With PBE+D3(BJ), we obtain for rhombohedral CaNiPI (R3m, rhombohedral) a unit-cell volume (hexagonal axes, 12 atoms) of 282.3 Å³.

Calculations on rhombohedral Y2NbRu3 (R-3m, rhombohedral) with r²SCAN yield a unit-cell volume (hexagonal axes) of 336.6 Å³ and a number of atoms in the cell of 18.

Calculations on 2H-CuGaO2 with PBE+U yield a unit-cell volume of 92.86 Å³ and a number of atoms in the cell of 8.

Calculations on anti-CdI2-type Ta2C with MACE-MPA-0 (machine-learned potential) yield a volume of the conventional unit cell of 41.45 Å³, a number of atoms in the cell of 3 and a volume per atom of 13.82 Å³.

Calculations on orthorhombic CoB2 (Pnma, orthorhombic) with r²SCAN yield a volume of the unit cell (12 atoms) of 97.68 Å³.

Calculations on tetragonal Zr2PbSiO8 (I-4m2, tetragonal) with MACE-MPA-0 (machine-learned potential) yield a unit-cell volume of 310.5 Å³ and a number of formula units Z of 2.

With r²SCAN, we obtain for orthorhombic Cu2AlBS4 (Pmn2_1, orthorhombic) a conventional cell volume (16 atoms) of 258.2 Å³.

Calculations on Mo2Ta3NbAl2C6 (Pm) with GGA-PBEsol yield a conventional cell volume of 160.3 Å³, a number of atoms in the cell of 14 and a volume per atom of 11.45 Å³.

Calculations on trigonal InGaAsSb (P3m1, trigonal) with PET-OMat-S (machine-learned potential) yield a conventional cell volume of 120.8 Å³, a number of formula units Z of 1 and a volume per atom of 30.21 Å³.

Calculations on monoclinic PtHf2N2Br4 (C2/m, monoclinic) with r2SCAN+D4 yield a cell volume (Z = 2) of 424.6 Å³.

With PET-OMat-S (machine-learned potential), we obtain for orthorhombic TeSe3 (Cmmm, orthorhombic) a volume of the conventional unit cell (Z = 2) of 201.7 Å³ and a volume per atom of 25.21 Å³.

With PET-MAD-S 1.6+D3(BJ) (machine-learned potential), we obtain for monoclinic Bi2Sb2Se3Te3 (Cm, monoclinic) a unit cell volume of 615.2 Å³, a number of atoms in the cell of 20 and a volume per atom of 30.76 Å³.

Calculations on monoclinic Be2Pb2P3Sb (C2, monoclinic) with HSE yield a cell volume V of 359.9 Å³ and a number of atoms in the cell of 16.

With r²SCAN, we obtain for orthorhombic NiRu5Ga6 (Immm, orthorhombic) a unit cell volume of 318.5 Å³ and a number of formula units Z of 2.

With MS2, we obtain for hexagonal RbScTe2 (P6_3/mmc, hexagonal) a volume of the conventional unit cell of 272.7 Å³ and a number of atoms in the cell of 8.

Calculations on tetragonal CoNiSnSi (P4mm, tetragonal) with AM05 yield a cell volume of 53.81 Å³ and a number of formula units Z of 1.

Calculations on monoclinic OsO4 (C2/c, monoclinic) with PET-OMat (a learned potential that was trained on PBE), at its own relaxed structure and not DFT's yield a unit cell volume of 387.8 Å³ and a number of formula units Z of 4.

Calculations on Ta2Ru (I4/mmm) with r²SCAN yield a unit cell volume of 98.88 Å³ and a number of atoms in the cell of 6.

Calculations on cubic Ba6Sr2RhPd (Fm-3m, cubic) with r²SCAN yield a unit cell volume (40 atoms) of 2019 Å³ and a volume per atom of 50.48 Å³.

Calculations on BaCa4Pd5 (P4/mmm) with r²SCAN yield a volume of the conventional unit cell of 228.3 Å³ and a number of formula units Z of 1.

With GGA-PBEsol, we obtain for orthorhombic SrPtGa2Si (Fmm2, orthorhombic) a unit-cell volume of 391.6 Å³ and a number of formula units Z of 4.

With r2SCAN+U, we obtain for monoclinic Cs2LiCr3F10 (C2/m, monoclinic) a unit cell volume (Z = 2) of 499.8 Å³.

Calculations on MnMoN2 (P-6m2) with r²SCAN yield a cell volume (Z = 2) of 81.86 Å³.

Calculations on SrAu3Sn (P4/nmm) with r²SCAN yield a unit cell volume of 242.9 Å³, a number of atoms in the cell of 10 and a volume per atom of 24.29 Å³.

With r²SCAN, we obtain for rhombohedral KAuICl (R3m, rhombohedral) a cell volume V (hexagonal axes, Z = 3) of 537.8 Å³ and a volume per atom of 44.82 Å³.

Calculations on hexagonal Zr4AuInN2 (P-6m2, hexagonal) with LDA yield a unit-cell volume of 130.0 Å³ and a number of atoms in the cell of 8.

With vdW-DF3-opt2, we obtain for trigonal W2TiSe4Te2 (P3m1, trigonal) a unit cell volume (Z = 1) of 205.9 Å³ and a volume per atom of 22.88 Å³.

With TM, we obtain for Sc2InN3 (P-3m1) a unit-cell volume (6 atoms) of 71.15 Å³.

With GGA-PBEsol, we obtain for trigonal BaV2CoO8 (P-3, trigonal) (remark: doubtful) a unit cell volume (12 atoms) of 162.6 Å³.

With MACE-MPA-0 (machine-learned potential), we obtain for rhombohedral CaMgPt3O8 (R3m, rhombohedral) a cell volume (hexagonal axes) of 499.9 Å³, a number of formula units Z of 3 and a volume per atom of 12.82 Å³.

With r²SCAN, we obtain for Mg2Zn3O5 (I4/mmm) a cell volume V of 191.2 Å³, a number of atoms in the cell of 20 and a volume per atom of 9.562 Å³.

With GGA-PBE, we obtain for rock-salt LaAs (Fm-3m) a unit cell volume (8 atoms) of 237.5 Å³ and a volume per atom of 29.69 Å³.